Calculated properties

triclinic LiGeSeS (space group P-1)
functional: r2SCAN+D4
ρ<sub>calc</sub>: 3.56 g/cm³
signed distance to the hull of all other phases (positive above): 23 meV atom⁻¹

trigonal Mn<sub>2</sub>Ni<sub>3</sub>In (space group P-3m1)
functional: r2SCAN
net magnetic moment μ: 1.6 μB/atom

ZnGa2Te3Se (space group P1)
functional: HSE06 + SOC
equilibrium electron-hole pair density of the undoped crystal at 900 K: 1.6e+15 cm^-3

Y3Si5 on Si(001)
functional: r2SCAN with HSE06 band edges
remark: this method failed its lab check
E<sub>c</sub> − E<sub>F</sub> at the interface: 0.29 eV
E<sub>F</sub> − E<sub>v</sub> at the interface: 0.83 eV

triclinic C<sub>16</sub>H<sub>14</sub>Cl<sub>2</sub>N<sub>4</sub>OZn (space group P-1)
functional: r2SCAN+rVV10
number of 3d electrons per zinc atom in filled states: 10
occupied Zn 3d band centre relative to the VBM: -5.46 eV
number of 2p electrons per carbon atom in filled states: 2.8
occupied C 2p band centre relative to the VBM: -4.87 eV
number of 2p electrons per oxygen atom in filled states: 4.2
occupied O 2p band centre relative to the VBM: -4.69 eV

In<sub>0.5625</sub>Al<sub>0.4375</sub>As<sub>0.9375</sub>Sb<sub>0.0625</sub>/In<sub>0.25</sub>Al<sub>0.75</sub>As<sub>0.625</sub>Sb<sub>0.375</sub> heterojunction grown on InP(001)
functional: HSE06 + SOC
ΔE<sub>c</sub> (In<sub>0.25</sub>Al<sub>0.75</sub>As<sub>0.625</sub>Sb<sub>0.375</sub> relative to In<sub>0.5625</sub>Al<sub>0.4375</sub>As<sub>0.9375</sub>Sb<sub>0.0625</sub>): 0.569 eV
ΔE<sub>v</sub> (In<sub>0.5625</sub>Al<sub>0.4375</sub>As<sub>0.9375</sub>Sb<sub>0.0625</sub> relative to In<sub>0.25</sub>Al<sub>0.75</sub>As<sub>0.625</sub>Sb<sub>0.375</sub>): -0.244 eV
calculated E<sub>g</sub>(In<sub>0.5625</sub>Al<sub>0.4375</sub>As<sub>0.9375</sub>Sb<sub>0.0625</sub>): 1.171 eV
calculated E<sub>g</sub>(In<sub>0.25</sub>Al<sub>0.75</sub>As<sub>0.625</sub>Sb<sub>0.375</sub>): 1.496 eV

In2GaAlSb2As2 (space group Cm), 2 + 2 superlattice
functional: LAK
effective mass of electrons: 0.06 m0

orthorhombic Y<sub>2</sub>RuPdGa<sub>4</sub> (space group Amm2)
functional: r2SCAN
average Bader volume per Y atom: 15.3 Å3
average Bader volume per Ru atom: 22.1 Å3
average Bader volume per Pd atom: 21.5 Å3
average Bader volume per Ga atom: 18.0 Å3

monoclinic C<sub>8</sub>H<sub>12</sub>MnN<sub>10</sub>O<sub>2</sub> (space group Cc)
functional: r2SCAN+rVV10
formation energy relative to the convex hull: 203 meV atom⁻¹
energy of cohesion: 4.65 eV/atom
ρ<sub>calc</sub>: 1.74 g/cm³

rhombohedral CS<sub>2</sub> (space group R-3m)
functional: HSE06+D3
bulk modulus B<sub>0</sub>: 4 GPa

amorphous Fe73Si17Nb10
functional: r2SCAN
remark: a learned potential made the glass
volumetric mass density: 7.279 g/cm³
average atomic coordination: 12.535
mean bond distance: 2.614 Å
per-atom formation energy: -0.036 eV/atom

tetragonal CsRbGeBr<sub>2</sub>Cl<sub>2</sub> (space group I4mm)
functional: PBEsol
average volume per atom: 35 Å3/atom

CeWO4Cl (space group Pc)
functional: r2SCAN+rVV10
remark: in its own antiferromagnetic order
net magnetic moment μ: 0.0 μB/atom

ZrCo2B2 (space group P21/m)
functional: r2SCAN
abs. cross section per particle volume (small sphere in water, 400–700 nm): 14 μm²/μm³
abs. cross section per particle volume (small sphere in water, 700–1350 nm): 4.3 μm²/μm³

tetragonal RhPd<sub>4</sub>Pt<sub>15</sub> (space group P4/mmm)
functional: r2SCAN
NN Pt–Pt separation: 2.76 Å
closest Rh–Pt contact distance: 2.76 Å
closest Pd–Pt contact distance: 2.77 Å

orthorhombic VIr
functional: r2SCANh
spin moment of vanadium: 0.72 Bohr magnetons

In6PAs5 (space group C222), +3% biaxial strain in the (100) plane, other dimensions held
functional: PBEsol
E<sub>strain</sub>: 17.09 meV atom⁻¹
average in-plane stress (tensile positive): 3.360 GPa

monoclinic K<sub>2</sub>Mn<sub>3</sub>Cl<sub>8</sub> (space group C2/m)
functional: r2SCAN+U+rVV10 shifted to the HSE06 gap
refractive index in the long-wavelength limit: 1.68
high-frequency dielectric constant ε<sub>∞</sub>: 2.83
optical constant n at 589 nm: 1.71
static electronic birefringence: 0.012
refractive-index anisotropy at 589 nm: 0.014
Abbe number: 43

Tl2SnAs2S6 (space group P-3)
functional: HSE06 + SOC
Seebeck coefficient α at 900 K without doping: -406 μV/K

monoclinic Cu<sub>2</sub>CdSiTe<sub>2</sub>S<sub>2</sub> (space group C2)
functional: r2SCAN
principal EFG component V<sub>zz</sub> at the Cu site: -1.97 ×10²¹ V/m²
quadrupole asymmetry parameter for copper: 0.54
abs(C<sub>Q</sub>) for Cu: 10.5 MHz
max. NQR freq. (Cu): 5.49 MHz
principal EFG component V<sub>zz</sub> at the Cd site: 5.22 ×10²¹ V/m²
quadrupole asymmetry parameter for cadmium: 0.15

monoclinic PdAu<sub>3</sub>In<sub>2</sub> (space group C2/m)
functional: r2SCAN
free-carrier plasma energy without interband screening: 5.81 eV
smallest principal value of unscreened ħω_p: 4.91 eV
lowest plasmon energy: 10.42 eV
plasmonic figure of merit −ε′/ε″ at 633 nm: 1.1
α<sub>s</sub> (opaque sample): 25 %
visible transmittance T<sub>vis</sub> at a film thickness of 10 nm: 29 %

triclinic CsPtH<sub>2</sub>F<sub>8</sub> (space group P-1)
functional: r2SCAN
formation energy per atom: -1.8 eV/atom

tetragonal BeAgAuSiS<sub>4</sub> (space group I-4)
functional: r2SCAN+SOC
effective mass of electrons: 0.25 m0

β-RbCrCl<sub>3</sub>, (100) surface plane, 18.0 Å film
functional: HISS
remark: not the ground state; doubtful: it includes the strain energy of another functional's geometry
specific surface energy: 0.1 J/m²

trigonal S (space group P3<sub>1</sub>21)
functional: r2SCAN+rVV10
splitting of the top two valence bands: 0.93 eV

triclinic C<sub>16</sub>H<sub>13</sub>BF<sub>2</sub>O<sub>3</sub> (space group P-1)
functional: r2SCAN+rVV10
formation energy per atom: -0.4 eV/atom

hexagonal Y<sub>2</sub>ScCu<sub>6</sub> (space group P6/mmm)
functional: r2SCAN
optical reflectivity R at 450 nm: 44 %
optical reflectivity R at 550 nm: 64 %
optical reflectivity R at 633 nm: 77 %
optical reflectivity R at 650 nm: 78 %

rock-salt CoO (space group Fm-3m)
functional: r2SCAN
Wulff-averaged surface energy: 0.986 J/m²
flatness of the crystal's equilibrium form: 1
Wulff shape elongation: 1
nanoparticle formation energy (size 5 nm): -0.989 eV/atom

Sr<sub>4</sub>As<sub>2</sub>O(001) (I4/mmm) deposited on Sr<sub>4</sub>P<sub>2</sub>O(001) (I4/mmm)
functional: r2SCAN+rVV10
ideal work of separation: 1.36 J/m²
minimum distance across the interface d<sub>min</sub>: 3.06 Å
interfacial dipole energy: 0.223 eV

tetragonal BaRhAl<sub>4</sub>Si<sub>2</sub> (space group P4/mmm)
functional: r2SCAN
bulk modulus B<sub>0</sub>: 91 GPa

orthorhombic YWC<sub>2</sub> (space group Pnma), (001) surface plane
functional: r2SCAN
specific surface energy: 1.8 J/m²

hexagonal LiMg<sub>4</sub>Os<sub>2</sub>H<sub>13</sub> (space group P6<sub>3</sub>/mmc), V<sub>H</sub>, site 2b at 0 0 0.25
functional: HSE06
remark: further charges may be stable
(0/+) thermodynamic transition level above the valence band edge: 3.15 eV
(0/+) thermodynamic transition level below the conduction band edge: 1.44 eV
(−/0) thermodynamic transition level above the valence band edge: 3.35 eV
(−/0) thermodynamic transition level below the conduction band edge: 1.24 eV